r²SCAN predicts that monoclinic Ag1 Au4 Hf1 (C2/m, no. 12) has a cell volume per atom of 18.0 Å³ per atom.